DFT results

| crystal | space group | case | functional | result |
|---|---|---|---|---|
| TiTaSTe3 | P3m1 | on the lattice of ZrTaSTe3 | PBEsol+DMFT | Sommerfeld coefficient γ 11.442 mJ/(mol K²) |
| Co₃Ti₅ | P6₃/mcm | - | r2SCAN | energy above the convex hull 127 meV per atom; cohesive energy (E_coh) 4.88 eV atom⁻¹; DOS(E_F) 1.06 per eV per atom; unrenormalized Sommerfeld coefficient γ_0 19.92 mJ/(mol K²); ρ_calc 6.15 g cm⁻³ |